Within r²SCAN, SnScAgSeS2 in Cmcm is found to have a linear pressure coefficient of Eg of -138 meV/GPa, a calculated volume deformation potential of the band gap aV of 5.00 eV, a calculated dE_g^dir/d ln V of 2.73 eV and a bulk modulus of 36.1 GPa.
CaLaFeMoO6 in Pc was studied in r²SCAN+U, where its linear pressure coefficient of Eg equals -0.9 meV/GPa, its calculated volume deformation potential of the band gap aV equals 0.16 eV, its calculated dE_g^dir/d ln V equals 0.46 eV, its log-log slope of magnetic moment versus volume equals 0.22 and its bulk modulus equals 179 GPa.
Within r²SCAN, Ag4P3Se4 in P-1 is found to have a linear pressure coefficient of Eg of 18.4 meV/GPa, a calculated volume deformation potential of the band gap aV of -0.54 eV and a bulk modulus of 29.2 GPa.
V6O7F5 in P1 was studied in r²SCAN+U, where its linear pressure coefficient of Eg equals -13.4 meV/GPa, its calculated volume deformation potential of the band gap aV equals 2.35 eV, its calculated dE_g^dir/d ln V equals 2.72 eV, its log-log slope of magnetic moment versus volume equals 0.17 and its bulk modulus equals 176 GPa.
Within r²SCAN, Ca10V6O25 in P-6 is found to have a linear pressure coefficient of Eg of -6.3 meV/GPa, a calculated volume deformation potential of the band gap aV of 0.37 eV, a calculated dE_g^dir/d ln V of 0.29 eV and a bulk modulus of 58.4 GPa.
C5H5BF3NO in P-1 was studied in r²SCAN+rVV10, where its linear pressure coefficient of Eg equals -123 meV/GPa, its calculated volume deformation potential of the band gap aV equals 1.70 eV, its calculated dE_g^dir/d ln V equals 1.39 eV and its bulk modulus equals 13.8 GPa.
Within r²SCAN+rVV10, Sr3Ga2As4 in C2/c is found to have a linear pressure coefficient of Eg of -8.0 meV/GPa, a calculated volume deformation potential of the band gap aV of 0.39 eV, a calculated dE_g^dir/d ln V of 0.29 eV and a bulk modulus of 49.1 GPa.
CsSiP2O7F in P2_1 was studied in r²SCAN, where its linear pressure coefficient of Eg equals 131 meV/GPa, its calculated volume deformation potential of the band gap aV equals -4.89 eV, its calculated dE_g^dir/d ln V equals -4.89 eV and its bulk modulus equals 37.2 GPa.
C10H10Cu3N4O12 in P21/c was studied in r²SCAN+rVV10, where its linear pressure coefficient of Eg equals -24.0 meV/GPa, its calculated volume deformation potential of the band gap aV equals 0.54 eV, its calculated dE_g^dir/d ln V equals 0.45 eV, its log-log slope of magnetic moment versus volume equals 0.09 and its bulk modulus equals 22.6 GPa.
Within r²SCAN+U, Pt2NiMgO6 in Cmmm is found to have a linear pressure coefficient of Eg of 12.8 meV/GPa, a calculated volume deformation potential of the band gap aV of -2.77 eV, a calculated dE_g^dir/d ln V of -3.49 eV and a bulk modulus of 217 GPa.
Within r²SCAN, Sc2CaS4 in Pnma is found to have a linear pressure coefficient of Eg of -35.4 meV/GPa, a calculated volume deformation potential of the band gap aV of 2.71 eV, a calculated dE_g^dir/d ln V of 2.71 eV and a bulk modulus of 76.5 GPa.
Measurements on GaSr3Sb3 (P21/c) find a bulk modulus of 39.4 GPa (speed of sound). GaSr3Sb3 in P2_1/c was studied in r²SCAN+rVV10, where its linear pressure coefficient of Eg equals -41.0 meV/GPa, its calculated volume deformation potential of the band gap aV equals 1.61 eV, its calculated dE_g^dir/d ln V equals 1.42 eV and its bulk modulus equals 39.3 GPa.
cesium nitrite in P3_121 was studied in r²SCAN, where its linear pressure coefficient of Eg equals -40.5 meV/GPa, its calculated volume deformation potential of the band gap aV equals 0.75 eV, its calculated dE_g^dir/d ln V equals 0.45 eV and its bulk modulus equals 18.5 GPa.
Mg2Ge3O8 in C2/m was studied in r²SCAN, where its linear pressure coefficient of Eg equals 52.7 meV/GPa, its calculated volume deformation potential of the band gap aV equals -8.36 eV, its calculated dE_g^dir/d ln V equals -7.75 eV and its bulk modulus equals 158 GPa.
Within r²SCAN+U, MoFeO4F in P4/nmm is found to have a linear pressure coefficient of Eg of -6.9 meV/GPa, a calculated volume deformation potential of the band gap aV of 0.67 eV, a calculated dE_g^dir/d ln V of 0.67 eV, a log-log slope of magnetic moment versus volume of 0.09 and a bulk modulus of 97.6 GPa.
Within r²SCAN+rVV10, Bi3B5O12 in Pnma is found to have a linear pressure coefficient of Eg of -30.7 meV/GPa, a calculated volume deformation potential of the band gap aV of 2.33 eV, a calculated dE_g^dir/d ln V of 2.17 eV and a bulk modulus of 75.8 GPa.
Within r²SCAN+rVV10, SnTiTe6 in C2/m is found to have a linear pressure coefficient of Eg of -90.9 meV/GPa, a calculated volume deformation potential of the band gap aV of 2.01 eV, a calculated dE_g^dir/d ln V of 1.25 eV and a bulk modulus of 22.1 GPa.
NaYCoWO6 in P21 was studied in r²SCAN+U, where its linear pressure coefficient of Eg equals -19.3 meV/GPa, its calculated volume deformation potential of the band gap aV equals 2.79 eV, its calculated dE_g^dir/d ln V equals 2.47 eV, its log-log slope of magnetic moment versus volume equals 0.02 and its bulk modulus equals 144 GPa.
Experiment gives HfS2 (P-3m1) a bulk modulus of 31.9 GPa. hafnium disulfide in R-3m was studied in r²SCAN+rVV10, where its linear pressure coefficient of Eg equals -187 meV/GPa, its calculated volume deformation potential of the band gap aV equals 5.26 eV and its bulk modulus equals 28.0 GPa.
Within r²SCAN+U, CuNi2P2O8 in P2_1/c is found to have a linear pressure coefficient of Eg of 8.4 meV/GPa, a calculated volume deformation potential of the band gap aV of -0.89 eV, a calculated dE_g^dir/d ln V of -1.00 eV, a log-log slope of magnetic moment versus volume of 0.02 and a bulk modulus of 105 GPa.
ZnPb2F6 in P4_2/ncm was studied in r²SCAN, where its linear pressure coefficient of Eg equals 26.0 meV/GPa, its calculated volume deformation potential of the band gap aV equals -1.60 eV, its calculated dE_g^dir/d ln V equals -1.60 eV and its bulk modulus equals 61.4 GPa.
C4H8N10O2 in P-1 was studied in r²SCAN+rVV10, where its linear pressure coefficient of Eg equals 2.8 meV/GPa, its calculated volume deformation potential of the band gap aV equals -0.06 eV, its calculated dE_g^dir/d ln V equals -0.06 eV and its bulk modulus equals 20.8 GPa.
CeLa2Cs2Se6 in C2/m was studied in r²SCAN+rVV10, where its linear pressure coefficient of Eg equals 47.9 meV/GPa, its calculated volume deformation potential of the band gap aV equals -1.33 eV, its calculated dE_g^dir/d ln V equals -1.35 eV and its bulk modulus equals 27.8 GPa.
FeTi2P3O12 in R-3c was studied in r²SCAN+U, where its linear pressure coefficient of Eg equals -0.3 meV/GPa, its calculated volume deformation potential of the band gap aV equals 0.05 eV, its calculated dE_g^dir/d ln V equals -0.13 eV, its log-log slope of magnetic moment versus volume equals 0.11 and its bulk modulus equals 143 GPa.
PrK2Br5 in Pnma was studied in r²SCAN+rVV10 (remark: 4f levels left out), where its linear pressure coefficient of Eg equals -45.4 meV/GPa, its calculated volume deformation potential of the band gap aV equals 0.93 eV, its calculated dE_g^dir/d ln V equals 0.14 eV and its bulk modulus equals 20.5 GPa.
When NiMn2O4 (Fd-3m) is measured, the bulk modulus is 206 GPa. inverse spinel nickel manganite in Imma was studied in r²SCAN+U, where its linear pressure coefficient of Eg equals 0.3 meV/GPa, its calculated volume deformation potential of the band gap aV equals -0.06 eV, its calculated dE_g^dir/d ln V equals -0.33 eV, its log-log slope of magnetic moment versus volume equals 0.28 and its bulk modulus equals 175 GPa.
ZnNa2O2 in P2_1/c was studied in r²SCAN, where its linear pressure coefficient of Eg equals 38.1 meV/GPa, its calculated volume deformation potential of the band gap aV equals -2.55 eV, its calculated dE_g^dir/d ln V equals -2.55 eV and its bulk modulus equals 66.9 GPa.
Within r²SCAN, RhLiF6 in R-3 is found to have a linear pressure coefficient of Eg of 1.3 meV/GPa, a calculated volume deformation potential of the band gap aV of -0.03 eV, a calculated dE_g^dir/d ln V of -0.03 eV, a log-log slope of magnetic moment versus volume of 0.07 and a bulk modulus of 20.6 GPa.
AuAsF6 in Ia-3 was studied in r²SCAN, where its linear pressure coefficient of Eg equals -43.0 meV/GPa, its calculated volume deformation potential of the band gap aV equals 1.75 eV, its calculated dE_g^dir/d ln V equals 1.75 eV and its bulk modulus equals 40.8 GPa.
Eu2C3O9 in C2 was studied in r²SCAN, where its linear pressure coefficient of Eg equals 31.9 meV/GPa, its calculated volume deformation potential of the band gap aV equals -1.75 eV, its calculated dE_g^dir/d ln V equals -1.71 eV, its log-log slope of magnetic moment versus volume equals 0.16 and its bulk modulus equals 54.7 GPa.
alpha-ZrNCl in Pmmn was studied in r²SCAN+rVV10, where its linear pressure coefficient of Eg equals -3.1 meV/GPa, its calculated volume deformation potential of the band gap aV equals 0.08 eV, its calculated dE_g^dir/d ln V equals 0.08 eV and its bulk modulus equals 26.8 GPa.
Within r²SCAN+U, FeBaTeO6 in P312 is found to have a linear pressure coefficient of Eg of 7.3 meV/GPa, a calculated volume deformation potential of the band gap aV of -0.65 eV, a calculated dE_g^dir/d ln V of -0.70 eV, a log-log slope of magnetic moment versus volume of 0.19 and a bulk modulus of 88.8 GPa.